Computed values

crystal; space group; functional; remark; net magnetic moment [μB per formula unit]
Sr2FeAs2O8; C2/m; r2SCAN meta-GGA; -; 0.00
Fe2As; #129; vdW-DF3-opt2; in its own antiferromagnetic order; 0.00
half-Heusler TiNiSn; -; r2SCAN meta-GGA; -; 0.00
MnNiSn; #216; DFT (PBEsol); -; 3.20
Cs3FeSe4; #139; DFT-LDA; not the ground state; 3.73
K3Zn2F8; R-3m; r2SCAN meta-GGA; -; 1.00
ZnAl2S4; #160; HSEsol; -; 0.00
ZnGa4; R-3m; r2SCAN+rVV10; -; 0.00
Fe2CoMn; #123; DFT (PBEsol); "doubtful; other calculations of this phase find no net moment"; 3.27
Ni7Ge; P-6m2; DFT-LDA; -; 1.91
Li6NiOF6; #139; PBE+U; -; 0.00
V3Co4Zn; #166; DFT (PBEsol); another spin order may be lower; 4.96
Na2Ni3(PO4)2(OH)2; #12; r2SCAN+U; -; 0.00
ZrRu2O6; #193; r2SCAN meta-GGA; -; 0.00
Sr2ZnO2(SeO4); #7; r2SCAN meta-GGA; -; 0.00
FrTi3O6; P21/m; r2SCAN meta-GGA; the magnetic order is undecided; 0.51
Na3LiU2S6; #12; r2SCAN meta-GGA; -; 4.00
Ag2SrSiSe4; #23; r2SCAN+rVV10; -; 0.00
MnRhNiGe; #216; DFT (PBEsol); -; 4.12
NiAs-type TiSb; -; revTPSS; -; 0.00
Fe3Rh; #221; HSE12; not the ground state; 10.76
Cu2TiO3(SeO3); #2; r2SCAN+rVV10; the magnetic order is undecided; 2.0
TaFeSi2; #55; r2SCAN meta-GGA; -; 0.00
Cr7C3; #62; PBE+D3; -; 0.00